ilmenite-type SnMgO₃ (R-3, #148), wavelength: 213, thickness: 1200, diameter: 40, bias: 3, gap: G0W0, bands: semilocal by G₀W₀@r²SCAN, with r²SCAN's spin-orbit correction => computed band gap energy Eg of the photodiode material 5.33 eV
triclinic PtTeBr₂ (P-1, #2) by HSE06, with r²SCAN's spin-orbit correction => computed band gap energy Eg of the photodiode material 1.12 eV